Calculated properties

Within r²SCAN, V4Cr3 (Cm) is found to have a largest spin moment within a sphere of 1.64 μB.
GaIrO4 (P2_1/c) was studied in r²SCAN, where its largest spin moment within a sphere equals 0.50 μB and its best other order less best altermagnet equals -6.6 meV per magnetic atom.
RbCrCl3 (P-1) was studied in r2SCAN+U+rVV10, where its largest spin moment within a sphere equals 3.42 μB.
Ba3YTi2O8 (P-1) was studied in r2SCAN+U, where its largest spin moment within a sphere equals 0.46 μB.
CuSeF (C2/m) was studied in r2SCAN+rVV10, where its largest spin moment within a sphere equals 0.21 μB.
Within r2SCAN+U+rVV10, NaTlWCl6 (P-31c) is found to have a largest spin moment within a sphere of 1.27 μB.
Within r²SCAN, V2NiGe (P4/mmm) is found to have a largest spin moment within a sphere of 1.13 μB and a best other order less best altermagnet of -2.5 meV per magnetic atom.
YMn2Al5 (I4/mmm) was studied in r²SCAN, where its largest spin moment within a sphere equals 3.24 μB.